Within DFT (PBEsol), rock-salt AgCl [Fm-3m] (at 4 GPa) is found to have an average linear thermal expansion coefficient at room temperature of 16.65 ×10⁻⁶ K⁻¹, a Grüneisen parameter at room temperature of 1.835, a C_P(T = 300 K) of 49.62 J/(mol K) and a S_298.15 of 89.18 J/(mol K). As measured, AgCl (Fm-3m) at ambient pressure has a Grüneisen parameter of 2.08 and a heat capacity of 50.79 J/(mol K) (298 K). As measured, AgCl (chlorargyrite, Fm-3m) at ambient pressure has a standard entropy of 96.2 J/(mol K) (298.15 K). As measured, AgCl (cubic, Fm-3m) at ambient pressure has a linear thermal expansion coefficient of 30 10⁻⁶/K.